formula  space group  theory  result
Au2Ga4Mg3  C2/m, #12  r2SCAN  E_hull 22 meV per atom; cohesive energy per atom 2.92 eV atom⁻¹; Fermi-level density of states 0.29 per eV per atom; unrenormalised electronic heat capacity coefficient 6.12 mJ/(mol K²); crystal density 7.47 g cm⁻³; SOC-corrected formation energy -0.338 eV atom⁻¹
Ge7Ni4Ti4  I4/mmm, #139  r2SCAN  E_hull 83 meV per atom; cohesive energy per atom 4.82 eV atom⁻¹; Fermi-level density of states 0.54 per eV per atom; unrenormalised electronic heat capacity coefficient 18.9 mJ/(mol K²); crystal density 7.41 g cm⁻³